Calculated properties

Q: What does r2SCAN give for the (010) surface of NaMg2AlSe4 in Pmn21?
A: The surface energy is 0.45 J/m².

Task: estimate the EAM (force field) result for the (1 1 0) face of Mo-Co-Al compound MoCo2Al in Fm-3m (t_film = 4.1 Å).
Answer: surface energy 1.58 J/m²

Q: What does r2SCAN give for Na2BiSbSe4(1 1 0) surface in C2?
A: The surface energy is 0.22 J/m².

Task: estimate the r²SCAN+D3(BJ)-ATM result for Ga5As4Sb(1 0 0) surface in I-4 (t_film = 9.1 Å) (remark: doubtful: it includes the strain energy of another functional's geometry).
Answer: surface energy 1.08 J/m²